According to PET-OMAD, quasi-harmonic to first order, at constant pressure (on a structure that the potential relaxed and DFT didn't), tetragonal InKTe<sub>2</sub> in #140 has a heat capacity at constant pressure at 300 K by a learned potential of 99.2 J/(mol K).